When Na₂Gd₂Ti₃O₁₀ [I4/mmm, #139] is calculated with r2SCAN, the E_above_hull is 77 meV per atom, the cohesive energy is 6.31 eV/atom and the density ρ is 5.40 g/cm³. We ran r2SCAN+U+rVV10 on CeNiBr₆ [P3̄1m, #162] and found that its E_above_hull is 60 meV per atom and its density ρ is 4.49 g/cm³. We ran r2SCAN+rVV10 on C16H16N4O4 [P-1] and found that its E_above_hull is 134 meV per atom, its cohesive energy is 5.09 eV/atom and its density ρ is 1.62 g/cm³. When NaOsH₂Br₈ [C2/m, #12] is calculated with r2SCAN+rVV10, the E_above_hull is 8 meV per atom, the cohesive energy is 2.67 eV/atom, the density ρ is 4.45 g/cm³ and the formation energy with SOC is -0.487 eV/atom. When Cs₂Rb₂PtO₄ [C2/m, #12] is calculated with r2SCAN, the E_above_hull is 0.0 meV per atom, the cohesive energy is 3.44 eV/atom, the density ρ is 5.65 g/cm³ and the formation energy with SOC is -1.235 eV/atom. We ran r2SCAN+U on Ca₂Fe(BO₃)₂ [C2/m, #12] and found that its E_above_hull is 29 meV per atom and its density ρ is 3.62 g/cm³. We ran r2SCAN on Ba₂MgRhO₆ [Fm3̄m, #225] and found that its E_above_hull is 0.0 meV per atom, its cohesive energy is 5.02 eV/atom and its density ρ is 6.31 g/cm³. When Tl₄UO₅ [I4/m, #87] is calculated with r2SCAN, the E_above_hull is 0.0 meV per atom, the cohesive energy is 4.62 eV/atom, the density ρ is 9.59 g/cm³ and the formation energy with SOC is -1.783 eV/atom. We ran r2SCAN+U on Sr₂NiTeO₆ [Fm3̄m, #225] and found that its E_above_hull is 10 meV per atom, its density ρ is 6.12 g/cm³ and its formation energy with SOC is -2.210 eV/atom. Measurements on Sr2NiTeO6 (monoclinic distorted perovskite, C2/m) find a density of 6.15 g/cm³ (X-ray density, X-ray diffraction). When LaCoF₅ [C2/c, #15] is calculated with r2SCAN+U, the E_above_hull is 106 meV per atom and the density ρ is 4.24 g/cm³. When Li₄Cu₃Cr₃Te₂O₁₆ [P1, #1] is calculated with r2SCAN+U, the E_above_hull is 29 meV per atom, the density ρ is 5.12 g/cm³ and the formation energy with SOC is -1.690 eV/atom. When β-Zn₃(PO₄)₂ is calculated with r2SCAN, the E_above_hull is 9 meV per atom, the cohesive energy is 4.73 eV/atom and the density ρ is 4.23 g/cm³. In experiments on Zn3(PO4)2 (monoclinic), the density is 4 g/cm³ (288 K). When CaAgCrCl₆ [P3̄1c, #163] is calculated with r2SCAN+U, the E_above_hull is 26 meV per atom and the density ρ is 3.16 g/cm³. When RbPuGeSe3 [P21/m] is calculated with r2SCAN+rVV10, the E_above_hull is 47 meV per atom, the cohesive energy is 4.05 eV/atom, the density ρ is 5.58 g/cm³ and the formation energy with SOC is -1.254 eV/atom. When C₁₃H₁₇ClN₄O₃ [P1̄, #2] is calculated with r2SCAN+rVV10, the E_above_hull is 287 meV per atom, the cohesive energy is 4.63 eV/atom and the density ρ is 1.56 g/cm³. We ran r2SCAN+rVV10 on C₁₆H₁₆BrNO [P2₁, #4] and found that its E_above_hull is 180 meV per atom, its cohesive energy is 4.96 eV/atom and its density ρ is 1.57 g/cm³. We ran r2SCAN on LiScPaS₄ [Imma, #74] and found that its E_above_hull is 46 meV per atom, its cohesive energy is 5.33 eV/atom, its density ρ is 4.09 g/cm³ and its formation energy with SOC is -1.933 eV/atom. We ran r2SCAN+rVV10 on Hf(SeO₃)₂ [R3, #146] and found that its E_above_hull is 45 meV per atom, its cohesive energy is 5.04 eV/atom, its density ρ is 5.25 g/cm³ and its formation energy with SOC is -1.796 eV/atom. When RaNi₂S₄ [P2₁/m, #11] is calculated with r2SCAN, the E_above_hull is 24 meV per atom, the cohesive energy is 4.18 eV/atom, the density ρ is 5.30 g/cm³ and the formation energy with SOC is -0.958 eV/atom. When CsNaThBr6 [P-31c] is calculated with r2SCAN+rVV10, the E_above_hull is 52 meV per atom, the cohesive energy is 3.85 eV/atom, the density ρ is 3.87 g/cm³ and the formation energy with SOC is -1.939 eV/atom. When Ag14Sn2Te9 [P-1] is calculated with r2SCAN+rVV10, the E_above_hull is 79 meV per atom, the cohesive energy is 2.99 eV/atom, the density ρ is 7.46 g/cm³ and the formation energy with SOC is -0.029 eV/atom. When Rb₆ZnFeO₅ [Cm, #8] is calculated with r2SCAN+U, the E_above_hull is 5 meV per atom and the density ρ is 4.05 g/cm³. When FeNbO₄ [I4̄m2, #119] is calculated with r2SCAN+U, the E_above_hull is 43 meV per atom and the density ρ is 4.76 g/cm³. We ran r2SCAN+rVV10 on C4H8Br2N4 [P21/c] and found that its E_above_hull is 334 meV per atom, its cohesive energy is 4.05 eV/atom and its density ρ is 2.20 g/cm³. When Pb₆(BAs₄O₁₆)(AsO₄) [P4̄, #81] is calculated with r2SCAN, the E_above_hull is 0.0 meV per atom, the cohesive energy is 4.48 eV/atom, the density ρ is 6.36 g/cm³ and the formation energy with SOC is -1.465 eV/atom. Measurements on Pb6(AsO4)(B(AsO4)4) (phase not stated) find a density of 6.476 g/cm³ (single crystal, X-ray density). We ran r2SCAN+rVV10 on RbAc₂AlS₅ [I4/mcm, #140] and found that its E_above_hull is 11 meV per atom, its cohesive energy is 5.17 eV/atom, its density ρ is 5.14 g/cm³ and its formation energy with SOC is -2.091 eV/atom. We ran r2SCAN on Hg₅O₄Br₂ [Ibam, #72] and found that its E_above_hull is 0.0 meV per atom, its cohesive energy is 1.94 eV/atom, its density ρ is 9.26 g/cm³ and its formation energy with SOC is -0.451 eV/atom. When FrCuCl₄ [C2/c, #15] is calculated with r2SCAN+rVV10, the E_above_hull is 34 meV per atom, the density ρ is 4.09 g/cm³ and the formation energy with SOC is -1.212 eV/atom. We ran r2SCAN+U on BiCoSeO6 [P-31c] and found that its E_above_hull is 38 meV per atom, its density ρ is 7.06 g/cm³ and its formation energy with SOC is -1.025 eV/atom. When Ag2PbSiS4 [I222] is calculated with r2SCAN, the E_above_hull is 11 meV per atom, the cohesive energy is 3.66 eV/atom, the density ρ is 5.49 g/cm³ and the formation energy with SOC is -0.494 eV/atom. We ran r2SCAN+rVV10 on BaO [Pm3̄n, #223] and found that its E_above_hull is 227 meV per atom, its cohesive energy is 5.14 eV/atom and its density ρ is 3.96 g/cm³. In experiments on BaO (Fm-3m), the cohesive energy is 5.15 eV per atom (from formation heats). In experiments on BaO (halite, Fm-3m), the density is 6.09 g/cm³ (calculated from molar volume). We ran r2SCAN+U on Gd4U2O11 [C2] and found that its E_above_hull is 50 meV per atom and its density ρ is 8.88 g/cm³.